(101̄0) CrTi₂O₆ surface (P3̄1m, No. 162) by DFT (PBEsol) → surface energy per unit area 0.79 J/m^2
V₃MoRu (C2/m, No. 12) by r2SCAN meta-GGA (remark: metallic, and in good metals electrons carry most of the heat) → Pugh's ductility index (B/G) 2.23, longitudinal sound velocity 6.79 km/s, sound velocity vT (shear mode) 3.60 km/s, Debye-averaged speed of sound 4.02 km/s, characteristic Debye temperature Θ 501 K, minimum lattice thermal conductivity κ_min 1.4 W/mK
LiTlPuBr₆ (P3̄1c, No. 163) by r2SCAN+rVV10 → μ_Pu 4.03 μ_B, μ_Br -0.04 μ_B
NiRuAs4 (P2/m) by r2SCAN meta-GGA → shortest Ni–As distance 2.37 angstrom, shortest Ru–As distance 2.45 angstrom
Ca₆GeO₈ (Fm3̄m, No. 225) by HSE06 hybrid DFT → volume per atom 13.8 Å3/atom
ZnGaON (Pca21), (110) surface, ending in ZnO over GaN, from the bulk band edges by r2SCAN meta-GGA → surface ionization potential 6.06 eV
La4SbSe2S (Imma) by r2SCAN+rVV10 → imaginary part of the interband dielectric function at 3 eV 5.0, imaginary part of the interband dielectric function at 5 eV 6.5
glassy Zr₆₉Ca₁₉B₇P₅ by r2SCAN meta-GGA (remark: a learned potential made the glass; the alloy has partly unmixed; this method failed its lab check) → total thermal conductivity λ at T = 600 K 7.66 W/mK
V2RuPt (C2/m) by r2SCAN meta-GGA → density of states at the Fermi level 0.39 per eV per atom
ZrNbGa₆ (P4/mmm, No. 123) by r2SCAN meta-GGA → absorption cross section per unit volume of a small sphere in water from 400 to 700 nm 6.3 μm²/μm³, absorption cross section per unit volume of a small sphere in water from 700 to 1350 nm 3.2 μm²/μm³
Na₂CaLaF₈ (Pmmm, No. 47) by HSE06 hybrid DFT → calculated single-spin-channel band gap 9.11 eV
VSe₂ (C2/m, No. 12) by r2SCAN+rVV10 → magnetization M 0.36 μ_B/atom
Pd₃AuSn (Cmcm, No. 63) by r2SCAN meta-GGA → real part of the dielectric function at 633 nm -7.8, imaginary part of the dielectric constant at a wavelength of 633 nm 15
RhAuSb4 (P21/c) by r2SCAN meta-GGA → lightness in the CIE L*a*b* color space 82, a* 0.00, b* coordinate in CIELAB colour space 2, CIE 1976 a,b chroma 2
BiAuS2 (R-3m) by r2SCAN+rVV10 → ⟨q_Bader⟩(Bi) 1.41 e, ⟨q_Bader⟩(Au) 0.17 e, ⟨q_Bader⟩(S) -0.79 e
K₂LiAgTe₂ (Ibam, No. 72) by HSE06 hybrid DFT → calculated smallest direct band-gap energy Eg,dir 2.40 eV, calculated Eg (with SOC) 2.19 eV, calculated minimum direct band gap with spin-orbit coupling 2.19 eV
Sr₄Sn₂Bi₅ (P1̄, No. 2), neutral Vac_Sn center, 33-site supercell by r2SCAN meta-GGA → average outward movement of the atoms coordinating the defect site -0.065 angstrom, largest atomic shift in the host crystal 0.359 angstrom
CH₃O₇PrS (P4₃, No. 78) by r2SCAN+rVV10 → Vzz(C) 4.50 ×10²¹ V/m², asymmetry parameter of the electric field gradient at C 0.56, Vzz(S) 0.77 ×10²¹ V/m², asymmetry parameter of the electric field gradient at S 0.73, absolute value of the nuclear quadrupole coupling constant of sulfur 1.29 MHz, highest NQR transition frequency for S 0.699 MHz
Pt₉Ga₂Sn (P4/mmm, No. 123) by r2SCAN meta-GGA → Pt 5d electron count per atom (filled states) 9.0, barycentre of the filled part of the Pt 5d band referenced to the Fermi energy -3.42 eV, Ga 4s electron count per atom (filled states) 1.3, barycentre of the filled part of the Ga 4s band referenced to the Fermi energy -6.70 eV, Ga 4p electron count per atom (filled states) 2.1, barycentre of the filled part of the Ga 4p band referenced to the Fermi energy -4.96 eV
alpha-Li₃BN₂ by HSE06 hybrid DFT → calculated smallest direct band-gap energy Eg,dir 5.23 eV
CaY₂Te₄ (Imma, No. 74), at T = 600 K by r2SCAN+rVV10 → upper cut-off frequency enclosing 50% of the integrated spectral thermal conductivity κ(ω) 37 1/cm, upper cut-off frequency enclosing 90% of the integrated spectral thermal conductivity κ(ω) 102 1/cm
Ba₅Hf₄O₁₃ (I4/mmm, No. 139), uniaxially strained by +2% along [001], zero transverse strain by r2SCAN meta-GGA → direction-averaged hole mass mh (harmonic mean) 1.618 m_0, ΔE vs. the undeformed cell 4.371 meV/atom, uniaxial stress (tension positive) 4.733 GPa
rutile HfO₂ by PET-MAD-S 1.6 (machine-learned potential) → largest normal-mode wavenumber at the simulation cell's Brillouin-zone center 799.2 1/cm
ZnCoAl₄O₈ (F4̄3m, No. 216) by r2SCAN+U and HSE06 → highest longitudinal-optic (LO) polar mode frequency 834 1/cm
Sc₂Cu₂Si₃ (Cmcm, No. 63) by r2SCAN meta-GGA → ħω_p 2.90 eV, root mean square (RMS) electron velocity on the Fermi surface 4.45 ×10⁵ m/s, ρ·λ 28.0 ×10⁻¹⁶ Ω m², smallest principal plasma frequency 1.97 eV, highest plasma frequency ωp in any direction 3.35 eV, electrical resistivity times electron mean free path (ρ·λ) for transport along the best axis 20.7 ×10⁻¹⁶ Ω m²
ZrNb₃C₂P₂ (P3m1, No. 156) by MACE-MPA-0 (machine-learned potential) → lowest zone-centre optic mode frequency (negative when imaginary) 101.8 1/cm
Fe₃Al (Fm3̄m, No. 225) by r2SCAN+rVV10 → cohesive energy per atom 4.77 eV atom⁻¹
Cu2CoGaO4 (P-3m1) by r2SCAN+U → convex hull distance ΔE_hull 21 meV/atom, volumetric mass density 6.41 g/cc
MnFe₄Co₄Ni (P4mm, No. 99) by PBEsol+DMFT → largest lasting magnetic moment of any d shell in the paramagnetic regime 1.749 μ_B, maximum instantaneous local moment of a d shell 2.376 μ_B
Ti4GaC2 (P63/mmc) by r2SCAN meta-GGA → volumetric mass density 5.04 g/cc, energy above the lowest-energy combination of other phases 43 meV/atom, energy of cohesion 6.06 eV atom⁻¹, DOS at EF 0.36 per eV per atom
PtAu (R-3m) by AM05 → volume per atom 15.8 Å3/atom
PtPbF6 (R-3) by DFT (PBEsol) → lowest zone-centre optic mode frequency (negative when imaginary) 85.17 1/cm, one-third of the trace of the high-frequency dielectric tensor 3.249, mean long-wavelength refractive index 1.802